Simulation summary

- CoPdAl2 (P4/mmm): r²SCAN+SOC spin magnetization 0.25 T
- hexagonal CrNi6Rh (P-6m2, hexagonal): r²SCAN+SOC spin magnetization 1.09 T
- monoclinic Ni2Pt6Al (C2/m, monoclinic): r²SCAN+SOC spin magnetization 0.24 T
- orthorhombic Hf2Fe5B4 (Fmmm, orthorhombic): r²SCAN+SOC spin magnetization 0.28 T